Simulation summary

Task: estimate the DFT (PBEsol) result for Cs₄BeAs₂ (R-3m, rhombohedral) (lattice fixed to that of Cs₄BeP₂).
Answer: minimum optical phonon frequency ω_min at the Γ point (imaginary modes negative) 30.52 1/cm, average high-frequency dielectric constant 5.440 and direction-averaged n(0) 2.332

Q: What does DFT (PBEsol) give for MnIn₂S₂Se₂ (P1, triclinic) (lattice fixed to that of MnGa₂S₂Se₂)?
A: The minimum optical phonon frequency ω_min at the Γ point (imaginary modes negative) is 65.26 1/cm.

Q: What does rVV10 give for TaWMo₂S₈ (P3m1, trigonal) (under biaxial strain of +0.5% in the (0001) plane)?
A: The minimum optical phonon frequency ω_min at the Γ point (imaginary modes negative) is 16.51 1/cm.

Q: What does MACE-MPA-0 (machine-learned potential) give for BaAuSn (P6₃/mmc, hexagonal)?
A: The minimum optical phonon frequency ω_min at the Γ point (imaginary modes negative) is 34.26 1/cm.

Q: What does MACE-MPA-0 (machine-learned potential) give for Pd₂PtSn (P4/mmm, tetragonal) (under biaxial strain of -4.5% in the (001) plane)?
A: The minimum optical phonon frequency ω_min at the Γ point (imaginary modes negative) is 84.99 1/cm.

Task: estimate the DFT (PBEsol) result for RbBe₂F₅ (C2, monoclinic).
Answer: minimum optical phonon frequency ω_min at the Γ point (imaginary modes negative) 47.19 1/cm, average high-frequency dielectric constant 1.883 and direction-averaged n(0) 1.372
Experiment gives RbBe2F5 (phase not stated) a refractive index of 1.332 (mean index).

Q: What does HSE06 hybrid DFT give for InGe (P4/mmm, tetragonal)?
A: The minimum optical phonon frequency ω_min at the Γ point (imaginary modes negative) is 70.95 1/cm.

Q: What does HSE06 hybrid DFT give for NbMo₄Pt₂Al (P-4m2, tetragonal)?
A: The minimum optical phonon frequency ω_min at the Γ point (imaginary modes negative) is 90.05 1/cm.